DFT results

r²SCAN+rVV10 gives C26H28N4O10 (space group P-1) an electron effective mass of 4.10 m_e.
r²SCAN gives Al5AuCaPt (space group No. 44) a per-atom electron population of the occupied Pt(5d) states of 9.1, a barycentre of the filled part of the Pt 5d band referenced to the Fermi energy of -4.54 eV, a per-atom electron population of the occupied Au(5d) states of 9.5, a barycentre of the filled part of the Au 5d band referenced to the Fermi energy of -6.24 eV, a per-atom electron population of the occupied Al(3p) states of 2.3 and a barycentre of the filled part of the Al 3p band referenced to the Fermi energy of -3.83 eV.
BEEF-vdW predicts that Al2HfTiZn4 (space group No. 187) has a density of electronic states g(E) within roughly 0.2 eV on either side of the Fermi level of 0.714 states/eV per atom.
r²SCAN predicts that NdMn2Si2 (space group I4/mmm) has an elastic tensor component C11 of 186 GPa, an elastic tensor component C12 of 40.4 GPa, an elastic tensor component C13 of 52.0 GPa, an elastic tensor component C33 of 163 GPa, an elastic tensor component C44 of 76.5 GPa and an elastic tensor component C66 of 65.3 GPa.